DFT results

Q: What does r2SCAN give for Y8Zn2In [C2/m]?
A: The volume of the unit cell (22 atoms) is 614.9 Å³.

Task: estimate the rev-vdW-DF2 result for ZrPdTe4 [P2/m].
Answer: unit cell volume 165.4 Å³ and number of atoms in the cell 6

Q: What does PBEsol give for CdCrF6 [R-3]?
A: The cell volume V (hexagonal axes, 24 atoms) is 326.8 Å³.

Q: What does MS2 give for AgGaSe2 [P3m1]?
A: The volume of the unit cell (Z = 1) is 101.0 Å³ and the volume per atom is 25.26 Å³.

Q: What does r2SCAN give for CrPd9Cu2 [P4/mmm]?
A: The cell volume (12 atoms) is 172.1 Å³ and the volume per atom is 14.34 Å³.

Task: estimate the r2SCAN result for PtAg2S [Cmcm].
Answer: unit cell volume 281.3 Å³ and number of formula units Z 4

Q: What does PBEsol give for Ni3Cu3Al2 [P-4m2]?
A: The conventional cell volume is 90.99 Å³, the number of formula units Z is 1 and the volume per atom is 11.37 Å³.

Task: estimate the SevenNet-l3i5 (machine-learned potential) result for MnFe3Co [I4mm] (remark: doubtful: it relaxed to a cell whose proportions differ from the given one's by over 8%).
Answer: volume of the conventional unit cell (Z = 2) 116.1 Å³

Task: estimate the HSE06+D3 result for Ag2PbSeS2 [Cmc21].
Answer: unit-cell volume (Z = 4) 609.8 Å³

Q: What does PBE+D3(BJ) give for Ti2ReMoS8 [P3m1]?
A: The unit-cell volume (12 atoms) is 212.2 Å³.

Task: estimate the r2SCAN+rVV10 result for Rb3PbMg2Cl9 [P-3m1].
Answer: volume of the conventional unit cell (15 atoms) 416.7 Å³

Task: estimate the PBEsol result for Mg2Pd5Au5 [C2/m].
Answer: volume of the conventional unit cell 377.6 Å³, number of formula units Z 2 and volume per atom 15.73 Å³

Task: estimate the r2SCAN result for Sc4CuAg5 [Cmmm].
Answer: unit cell volume 372.2 Å³, number of formula units Z 2 and volume per atom 18.61 Å³

Q: What does SevenNet-0 (machine-learned potential) give for Sr3ScPt4 [P4/mmm]?
A: The unit cell volume is 187.9 Å³ and the number of formula units Z is 1.

Q: What does SevenNet-l3i5 (machine-learned potential) give for TaNbAsP [Cm]?
A: The conventional cell volume is 272.1 Å³ and the number of formula units Z is 4.

Q: What does BEEF-vdW give for In5Al3As4Sb4 [R3m]?
A: The volume of the unit cell (hexagonal axes, 48 atoms) is 1494 Å³.